ZrIrSb [P-42m, no. 111] was studied in LDA, where its cell volume V (Z = 4) equals 252.0 Å³.
BI3 [P63/m] was studied in r2SCAN+rVV10, where its cell volume V (8 atoms) equals 306.6 Å³.
Within PBEsol, In2BAl2N5 [I-4m2, no. 119] is found to have a cell volume V (Z = 2) of 224.5 Å³ and a volume per atom of 11.22 Å³.
Within r2SCAN, IrRhZn4Si2 [P-6m2] is found to have a cell volume V of 116.4 Å³ and a number of formula units Z of 1.
Within r2SCAN, ScTa4Ru5 [P4/mmm, no. 123] is found to have a cell volume V of 158.6 Å³ and a number of formula units Z of 1.
Within PET-OMat-S (machine-learned potential), BaHg2As2 [I4/mmm] is found to have a cell volume V of 282.5 Å³ and a number of formula units Z of 2.
alpha-niobium(IV) oxide [I41/a, no. 88] was studied in vdW-DF3-opt1, where its cell volume V (Z = 32) equals 1124 Å³.
full-Heusler Fe2TiSb was studied in r2SCAN, where its cell volume V equals 223.0 Å³ and its number of formula units Z equals 4.
Within r2SCAN+rVV10, SrLaMgFeO6 [Cm, no. 8] is found to have a cell volume V (20 atoms) of 226.2 Å³.
Within r2SCAN, KBeSb [P-6m2, no. 187] is found to have a cell volume V of 83.58 Å³ and a number of atoms in the cell of 3.
Mo2RhCu [Pmmm, no. 47] was studied in r2SCAN, where its cell volume V equals 56.13 Å³ and its number of atoms in the cell equals 4.
Within HSE06, ordered BaSe0.5Te0.5 [R-3m, no. 166] is found to have a cell volume V (hexagonal axes, 12 atoms) of 479.5 Å³.
B19 VPt was studied in r2SCAN, where its cell volume V (Z = 2) equals 57.36 Å³ and its volume per atom equals 14.34 Å³.
Within MACE-MPA-0 (machine-learned potential), Ba2PtCuSb2 [Amm2, no. 38] is found to have a cell volume V (12 atoms) of 358.1 Å³ and a volume per atom of 29.84 Å³.
trigonal barium silicide [P-3m1, no. 164] was studied in PBE, where its cell volume V (3 atoms) equals 76.67 Å³.
Within r2SCAN, Sr2MnMoO6 [I4/m, no. 87] is found to have a cell volume V (Z = 2) of 254.0 Å³.
SrMgCuGa [R3m, no. 160] was studied in r2SCAN, where its cell volume V (hexagonal axes, Z = 3) equals 292.6 Å³.
Within r2SCAN, AgHgAsO4 [I-4, no. 82] is found to have a cell volume V of 237.2 Å³ and a number of atoms in the cell of 14.
CsAlO2 (caesium aluminate) [I41/amd, no. 141] was studied in rVV10, where its cell volume V (16 atoms) equals 275.0 Å³ and its volume per atom equals 17.19 Å³.
Within r2SCAN, SrNiSi2 [P21/m] is found to have a cell volume V (Z = 2) of 146.1 Å³.
Within r2SCAN, NaCdZnAlS4 [I-4] is found to have a cell volume V of 359.0 Å³ and a number of atoms in the cell of 16.
Mg2CuN [Cmcm] was studied in r2SCAN, where its cell volume V equals 215.4 Å³, its number of formula units Z equals 4 and its volume per atom equals 13.46 Å³.
Within PBE+D3, LiC [Immm, no. 71] is found to have a cell volume V (8 atoms) of 90.84 Å³.
AlS (aluminium monosulfide) [Pnnm, no. 58] was studied in r2SCAN+rVV10, where its cell volume V equals 181.1 Å³ and its number of formula units Z equals 4.